According to r2SCAN+rVV10, MnCa4Te5 [I-4, no. 82] has a formation energy of -1.37 eV per atom.